Computed values

Q: What does HSE give for a complex of a Li-on-Al substitution and a Ga-on-Al substitution (Li_Al–Ga_Al) in wurtzite aluminum nitride?
A: The total magnetisation (charge state 0) is 2 μ_B, the total magnetisation (charge state -1) is 1 μ_B and the total magnetisation (charge state -2) is 0 μ_B.